| Crystal | Space group | Method | Result | experiment |
|---|---|---|---|---|
| Al$_{2}$SeO$_{6}$ | Pnnm | Boltzmann equation in r²SCAN | off-diagonal share of the lattice thermal conductivity at 300 K from r2SCAN Boltzmann transport 1.47 %; ratio of largest to smallest principal lattice thermal conductivity at 300 K from the phonon Boltzmann equation at the r²SCAN level 1.33; lowest principal lattice thermal conductivity at 300 K from the phonon Boltzmann equation with r2SCAN force constants 22.65 W/m·K; mean relative phonon linewidth at 300 K (BTE, r2SCAN) 0.75 %; average κ$_{L}$ at 300 K (BTE, r2SCAN) 27.05 W/m·K; average lattice thermal conductivity at 300 K for a grain size of 20 nm (r2SCAN) 7.9 W/m·K | - |
| orthorhombic GeS | - | Boltzmann equation in r²SCAN+rVV10 | off-diagonal share of the lattice thermal conductivity at 300 K from r2SCAN Boltzmann transport 3.41 %; lattice thermal conductivity anisotropy κ$_{max}$/κ$_{min}$ at 300 K (dispersion-corrected r2SCAN) 5.79; lowest principal lattice thermal conductivity at 300 K from the phonon Boltzmann equation with r2SCAN force constants 1.90 W/m·K; r2SCAN+vdW average phonon linewidth-to-frequency ratio at 300 K 1.2 %; average κ$_{L}$ at 300 K (BTE, r2SCAN) 5.73 W/m·K | thermal conductivity 2 W/(m K) (single crystal, 298 K, approximate) |